Cs8Na2In2OS7 (P1) by r2SCAN+rVV10 => unit cell volume (20 atoms) 657.8 Å³
PtSrTeO6 (P312, No. 149) by r²SCAN => unit-cell volume (9 atoms) 128.4 Å³
Sn2Ca (P-3m1, No. 164) by r²SCAN => cell volume V 91.31 Å³, number of atoms in the cell 3
half-Heusler PtYSb by r²SCAN => unit cell volume 285.5 Å³, number of formula units Z 4
NbLa2LiO6 (P2_1/c, No. 14) by r²SCAN => cell volume 258.0 Å³, number of atoms in the cell 20
SnPt2Rh (P4/mmm, No. 123) by optB88-vdW => unit cell volume 66.08 Å³, number of formula units Z 1, volume per atom 16.52 Å³
In3Ca4Sr2N3 (Cmcm, No. 63) by r2SCAN+rVV10 => unit cell volume 1114 Å³, number of formula units Z 4
4H-SiC (P6_3mc, No. 186) by PET-OMat-S (machine-learned potential) => cell volume 83.93 Å³, number of atoms in the cell 8
VSmO3 (Pm-3m, No. 221) by PET-OMat-S (machine-learned potential) => cell volume V 60.06 Å³, number of atoms in the cell 5, volume per atom 12.01 Å³
HgMgF3 (Pm-3m, No. 221) by GGA-PBE => cell volume V (5 atoms) 68.63 Å³
BN (Fmm2, No. 42) by rev-vdW-DF2 => unit cell volume 71.56 Å³, number of atoms in the cell 8
HfZr3CN3 (Amm2) by GGA-PBE => volume of the conventional unit cell (Z = 2) 196.1 Å³
Mo2KO4 (P-1, No. 2) by r²SCAN => unit cell volume (14 atoms) 193.1 Å³, volume per atom 13.79 Å³
Mn3CrMo4 (P4/mmm, No. 123) by PET-OMat-S (machine-learned potential) => unit-cell volume (8 atoms) 107.5 Å³
Hg2K (Fd-3m, No. 227) by r²SCAN => cell volume 718.8 Å³, number of formula units Z 8
Ni12DyB6 (R-3m, No. 166) by r²SCAN => unit-cell volume (hexagonal axes) 560.9 Å³, number of formula units Z 3